{"compound": "InGa2", "space_group": "I4/mmm", "method": "BEEF-vdW", "remark": "doubtful: the k-mesh, or the interpolation on it, may be too coarse", "volume of the unit cell (6 atoms) [Å³]": 136.9}
{"compound": "ordered In0.75Ga0.25Te0.25Se0.75", "space_group": "Cm", "method": "PBE+D3(BJ)", "unit cell volume (16 atoms) [Å³]": 470.3, "volume per atom [Å³]": 29.39}
{"compound": "MnAl", "space_group": "Pm-3m", "method": "PET-OMat-S (machine-learned potential)", "unit cell volume (2 atoms) [Å³]": 25.32}
{"compound": "Fe2Ni3Al", "space_group": "P4/mmm", "method": "DFT-r2SCAN", "cell volume [Å³]": 137.0, "number of atoms in the cell": 12}
{"compound": "Sc2Ru3In", "space_group": "P-3m1", "method": "DFT-r2SCAN", "volume of the unit cell [Å³]": 97.86, "number of formula units Z": 1, "volume per atom [Å³]": 16.31}
{"compound": "NiNbTe", "space_group": "P3m1", "method": "DFT (LDA)", "conventional cell volume (Z = 1) [Å³]": 52.32, "volume per atom [Å³]": 17.44}
{"compound": "ZrTa2V6", "space_group": "I41/amd", "method": "DFT-r2SCAN", "conventional cell volume [Å³]": 554.0, "number of atoms in the cell": 36}
{"compound": "ZnSnP2O7", "space_group": "P-1", "method": "DFT-r2SCAN", "unit cell volume [Å³]": 307.3, "number of atoms in the cell": 22, "volume per atom [Å³]": 13.97}
{"compound": "Sr2HfS4", "space_group": "I-42d", "method": "r2SCAN+rVV10", "cell volume V (28 atoms) [Å³]": 618.5, "volume per atom [Å³]": 22.09}
{"compound": "K2Ba(CO3)2", "space_group": "R-3m", "method": "DFT-r2SCAN", "volume of the conventional unit cell (hexagonal axes) [Å³]": 535.6, "number of atoms in the cell": 33}
{"compound": "titania (TiO2)", "space_group": "C2221", "method": "SevenNet-0+D3(BJ) (machine-learned potential)", "unit cell volume (24 atoms) [Å³]": 589.4, "volume per atom [Å³]": 24.56}
{"compound": "In2GaAlN4", "space_group": "P3m1", "method": "PET-MAD-S 1.6 (machine-learned potential)", "volume of the unit cell [Å³]": 210.8, "number of formula units Z": 2, "volume per atom [Å³]": 13.18}
{"compound": "TiNiGeSi", "space_group": "Pmn21", "method": "DFT-r2SCAN", "volume of the unit cell [Å³]": 108.9, "number of atoms in the cell": 8}
{"compound": "Th2Al2C3", "space_group": "Pnnm", "method": "r2SCAN+SOC", "unit-cell volume (14 atoms) [Å³]": 220.6}
{"compound": "CaRu2S5O", "space_group": "Cm", "method": "MACE-MPA-0 (machine-learned potential)", "remark": "doubtful: it relaxed to a cell whose proportions differ from the given one's by over 8%", "conventional cell volume (18 atoms) [Å³]": 322.0, "volume per atom [Å³]": 17.89}
{"compound": "AlB2-type scandium diboride", "method": "PW91", "cell volume V (Z = 1) [Å³]": 30.20}
{"compound": "La3CoAl2O9", "space_group": "P4/mmm", "method": "MACE-MPA-0 (machine-learned potential)", "cell volume (15 atoms) [Å³]": 168.9}
{"compound": "Sc3InN4", "space_group": "C2/m", "method": "DFT-PBE", "unit cell volume [Å³]": 189.7, "number of atoms in the cell": 16}
{"compound": "GeWO5", "space_group": "I4mm", "method": "DFT (LDA)", "volume of the conventional unit cell [Å³]": 224.5, "number of atoms in the cell": 14}
{"compound": "TiHfS4", "space_group": "Cmmm", "method": "DFT-PBEsol", "unit-cell volume (12 atoms) [Å³]": 246.0}
{"compound": "wurtzite ZnO", "space_group": "P63mc", "method": "PBE+D3(BJ)", "cell volume V [Å³]": 48.57, "number of atoms in the cell": 4}
{"compound": "Ba2HfS4", "space_group": "I4/mmm", "method": "DFT (LDA)", "volume of the unit cell [Å³]": 363.1, "number of atoms in the cell": 14, "volume per atom [Å³]": 25.93}
{"compound": "VTaO4", "space_group": "I41md", "method": "DFT-r2SCAN", "unit cell volume [Å³]": 264.9, "number of formula units Z": 4, "volume per atom [Å³]": 11.04}
{"compound": "CCl3F3Si", "space_group": "C2/m", "method": "r2SCAN+D4", "conventional cell volume (32 atoms) [Å³]": 664.4, "volume per atom [Å³]": 20.76}